Computed values

Within GGA-PBEsol, AlB2-type CrB2 (space group P6/mmm) (remark: other calculations of this phase find no net moment) is found to have a total spin moment of 0.68 μB/formula unit.
Within r²SCAN, SrS2 (space group I4/mcm) is found to have a magnetic moment of 0.00 μB/formula unit.
Within r²SCAN, BaMgIrO6 (space group P312) is found to have a magnetic moment of 0.00 μB per formula unit.
Ca2C3 (space group I4/mmm) was studied in r²SCAN, where its magnetic moment equals 0.00 μB per formula unit.
Within r2SCAN+U, PbCo2(HPO3)3 (space group R3m) is found to have a total spin moment per formula unit of 0.00 μB.
Within HSE, FeAl (space group Pm-3m) (remark: doubtful: the run may have ended in a false, metastable or unconverged electronic or spin state; other calculations of this phase find no net moment) is found to have a total spin moment per formula unit of 0.77 μB.
Within r²SCAN, YRhNi2 (space group C2/m) (remark: another spin order may be lower) is found to have a total spin moment of 1.13 μB/formula unit.
MgSc3Co2 (space group P4/mmm) was studied in HSE, where its total magnetic moment equals 1.12 μB per formula unit.
Within GGA-PBE, BaMn2As2 (space group I4/mmm) is found to have a total spin moment of 0.00 μB/formula unit.
Na2MnH2O (space group Cc) was studied in r²SCAN, where its magnetic moment equals 0.00 μB per formula unit.
Within GGA-PBE, Cs2KVF6 (space group I4/mmm) is found to have a magnetic moment of 2.0 μB per formula unit.
Within r2SCAN+U, NiSeO4 (space group Pmn2_1) is found to have a total spin moment per formula unit of 0.00 μB.
Co5B3O9F (space group Cm) was studied in r²SCAN (remark: another spin order may be lower), where its total magnetic moment per formula unit equals 3.01 μB.
Within GGA-PBE, CaHf2SnO6 (space group R-3) is found to have a net magnetic moment of 0.00 μB/formula unit.
Within r2SCAN+rVV10, Cd2GaAsS2 (space group Pmn2_1) is found to have a magnetic moment per formula unit of 0.00 μB.
Within GGA-PBE, Eu2O2H (space group R3m) is found to have a magnetic moment of 14.0 μB per formula unit.